Computed values

[r2SCAN+rVV10 with HSE06 band edges] Fm3̄m RbBr(100)/P2/c ZnWO₄(110) heterostructure, lattice match 2: valence offset (film less substrate) = 0.519 eV, conduction offset (film less substrate) = 1.53 eV
[r2SCAN+rVV10] F4̄3m SiC(110)/F4̄3m BP(110) heterostructure: valence offset (film less substrate) = -1.56 eV
[r2SCAN+rVV10 with HSE06 band edges] R3̄m RbTmS₂(0001)/P6₃/mmc MoTe₂(0001) heterostructure (remark: 4f levels left out): valence offset (film less substrate) = 0.705 eV, conduction offset (film less substrate) = 2.68 eV
[r2SCAN+rVV10 with HSE06 band edges] P2/c GdTaO₄(010)/P6₃mc CdSe(112̄0) heterostructure (remark: 4f levels left out): valence offset (film less substrate) = -2.55 eV, conduction offset (film less substrate) = 1.60 eV
[r2SCAN+rVV10 with HSE06 band edges] R3̄m RbLaO₂(0001)/Fm3̄m ZrO₂(111) heterostructure: valence offset (film less substrate) = 3.92 eV, conduction offset (film less substrate) = 3.67 eV
[r2SCAN+rVV10 with HSE06 band edges] I4/mcm SrS₂(100)/P3̄m1 Ge₂Sb₂Te₅(0001) heterostructure: valence offset (film less substrate) = -0.276 eV, conduction offset (film less substrate) = 1.77 eV
[r2SCAN+rVV10 with HSE06 band edges] Fd3̄m Si(100)/Pbca PdSe₂(001) heterostructure: valence offset (film less substrate) = -0.11 eV
[r2SCAN+rVV10 with HSE06 band edges] Pnma GeS(001)/Pc Ag₂ZnSiO₄(010) heterostructure: valence offset (film less substrate) = 1.36 eV, conduction offset (film less substrate) = 0.87 eV
[r2SCAN+rVV10 with HSE06 band edges] I-42m Cu2HgGeS4(001) on Fm-3m Ba2MgWO6(100): valence offset (film less substrate) = 1.67 eV, conduction offset (film less substrate) = -1.53 eV
[r2SCAN+rVV10 with HSE06 band edges] R-3m GeSb2Te4(0001) on P63/mmc WSe2(0001): valence offset (film less substrate) = 0.382 eV, conduction offset (film less substrate) = -0.806 eV
[r2SCAN+rVV10 with HSE06 band edges] R-3c GaF3(10-14) on P-4m2 AlInAs2(112) [zincblende (110)]: valence offset (film less substrate) = -5.93 eV, conduction offset (film less substrate) = 0.433 eV
[r2SCAN+rVV10 with HSE06 band edges] Pmc2₁ ScAlN₂(010) [wurtzite (10-10)]/Pm3̄m RbGeI₃(110) heterostructure: valence offset (film less substrate) = -3.18 eV, conduction offset (film less substrate) = 0.67 eV
[r2SCAN+rVV10 with HSE06 band edges] C2/c Y2GeO5(10-1) on I41/a ZrGeO4(112): valence offset (film less substrate) = 0.243 eV, conduction offset (film less substrate) = 0.283 eV
[r2SCAN+rVV10 with HSE06 band edges] R-3m Bi2Te2S(0001) on P63mc CdS(0001)A: valence offset (film less substrate) = 1.06 eV, conduction offset (film less substrate) = -0.898 eV
[r2SCAN+rVV10 with HSE06 band edges] R3̄m Th₃N₄(0001)/Cmce BaB₂Se₆(001) heterostructure: valence offset (film less substrate) = 0.83 eV, conduction offset (film less substrate) = 0.47 eV
[r2SCAN+rVV10 with HSE06 band edges] P6₃/mmc CuScO₂(112̄2)/I4̄2d CuInS₂(101) heterostructure: valence offset (film less substrate) = -0.611 eV, conduction offset (film less substrate) = 1.85 eV